DFT results

We ran r²SCAN on CuF8K2Rb in P2/m, No. 10 and found that its electron mass parallel to the b-axis is 19 m₀.

We ran r²SCAN on Cu2Se2Sr in I4/mmm, No. 139 and found that its m_n* parallel to the (001) plane is 0.32 m₀ and its m_e*[001] is 0.23 m₀.